| crystal | symmetry | theory | vibrational free energy (50 K) [meV/atom] | vibrational free energy (100 K) [meV/atom] | vibrational free energy (200 K) [meV/atom] | vibrational free energy (298 K) [meV/atom] | vibrational free energy (600 K) [meV/atom] | vibrational free energy (1000 K) [meV/atom] |
|---|---|---|---|---|---|---|---|---|
| monoclinic lanthanum dititanate (La₂Ti₂O₇) | C2/m | r2SCAN | 62 | 60 | 48 | 29 | -68 | -252 |
| monoclinic sodium trititanate (Na₂Ti₃O₇) | P2₁/m | r2SCAN | 66 | 65 | 56 | 39 | -48 | -219 |
| rhombohedral NiTi₄(PO₄)₆ | R-3 | r2SCAN+U | 94 | 93 | 86 | 73 | 4 | -140 |
| rhombohedral GeSbTe₃ | R-3 | r2SCAN+rVV10 | 19 | 10 | -20 | -62 | -235 | -524 |